Computed values

DFT (r2SCAN) run on BaNi₂Al₉ (P6/mmm, No. 191), neutral Ni monovacancy, Ni-rich limit finished: formation energy E_f = 1.98 eV
r²SCAN+D4 run on ordered Rb₀.₈K₀.₂H (R3̄m, No. 166), neutral H monovacancy (site 2 of 3), 40-atom supercell, referenced to the pure elements finished: formation energy E_f = 1.07 eV
DFT (r2SCAN) run on Sc₃Ni₈Sn (Cm, No. 8), neutral Ni monovacancy (site 1 of 4), 36-atom supercell, referenced to the pure elements finished: formation energy E_f = 1.37 eV
SevenNet-l3i5 (machine-learned potential) run on Sc₃SiS₂ (Immm, No. 71), neutral Si antisite on the S site, 30-atom supercell, referenced to the pure elements finished: formation energy E_f = 3.24 eV
DFT (r2SCAN) run on LiEu₄B₃N₆ (Im3̄m, No. 229), neutral B monovacancy, B-rich limit finished: formation energy E_f = 3.73 eV
r²SCAN+D4 run on HgC₄N₂H₄Br₂ (C2/m, No. 12), neutral H monovacancy, 26-atom supercell, referenced to the pure elements (remark: doubtful: it includes the strain energy of another functional's geometry) finished: formation energy E_f = 2.54 eV
rev-vdW-DF2 run on Mo₂RhPt (P4/mmm, No. 123), neutral Mo antisite on the Pt site, 32-atom supercell, referenced to the pure elements (remark: doubtful: it includes the strain energy of another functional's geometry) finished: formation energy E_f = 1.34 eV
SevenNet-0 (machine-learned potential) run on NbIrCo2 (P4/mmm), neutral Co vacancy, 32-atom cell, from the pure elements finished: formation energy E_f = 1.19 eV
DFT (r2SCAN) run on K₂PdS₂ (Cmc2₁, No. 36), neutral S monovacancy (site 1 of 2), 30-atom supercell, referenced to the pure elements finished: formation energy E_f = 2.77 eV
hybrid DFT (HSE06) run on La2Ir3RhSi4 (P-4m2), neutral Ir-on-Rh antisite, 40-atom cell, from the pure elements (remark: doubtful: it includes the strain energy of another functional's geometry) finished: formation energy E_f = 0.16 eV
DFT (r2SCAN) run on Mn2GeI6, neutral Mn vacancy in a sheet, 36-atom cell, from the pure elements (remark: not the ground state) finished: formation energy E_f = 3.18 eV
DFT (r2SCAN) run on YNiZnSi₂ (I4̄m2, No. 119), neutral Zn self-interstitial, 25-atom supercell, referenced to the pure elements finished: formation energy E_f = 3.28 eV
hybrid DFT (HSE06) run on La2YRh4Sb3 (P-4m2), neutral Rh vacancy (site 2 of 3), 30-atom cell, from the pure elements (remark: doubtful: it includes the strain energy of another functional's geometry) finished: formation energy E_f = 1.37 eV
DFT (r2SCAN) run on Zr₂TiNb₃N₆ (P3m1, No. 156), neutral N monovacancy (site 5 of 6), 48-atom supercell, referenced to the pure elements finished: formation energy E_f = 2.95 eV
LAK run on Mg₃Cd₂HgTe₆ (Cm, No. 8), neutral Hg antisite on the Te site (site 5 of 6), 36-atom supercell, referenced to the pure elements (remark: doubtful: it includes the strain energy of another functional's geometry) finished: formation energy E_f = 2.24 eV
SG4 run on Cu₉ZnGa₂ (P4/mmm, No. 123), neutral Zn antisite on the Ga site, 48-atom supercell, referenced to the pure elements (remark: doubtful: it includes the strain energy of another functional's geometry) finished: formation energy E_f = 0.19 eV